DFT results

Task: estimate the HSE06 result for orthorhombic YIn₂AlN₄ (Pmm2, #25).
Answer: volume per atom 14.5 Å³/atom

Q: What does r2SCAN give for LiGa2 (R-3m)?
A: The volume per atom is 16.9 Å³/atom.

Q: What does LDA give for Mn2FeNi (Pmm2) (at 4 GPa)?
A: The volume per atom is 9.8 Å³/atom.

Task: estimate the HSE06+D3 result for Kr (P63/mmc) (at 1.5 GPa).
Answer: volume per atom 40.0 Å³/atom

Q: What does r2SCAN give for tetragonal La₂Mg₂Sb₂N (I4/mmm, #139)?
A: The volume per atom is 24.2 Å³/atom.

Task: estimate the r2SCAN+rVV10 result for HgB2F6 (C2/c).
Answer: volume per atom 16.9 Å³/atom

Task: estimate the r2SCAN result for Ca8Pd2Bi (C2/m).
Answer: volume per atom 31.8 Å³/atom

Task: estimate the r2SCAN+rVV10 result for tetragonal chlorine monofluoride (ClF) (I4mm, #107).
Answer: volume per atom 23.1 Å³/atom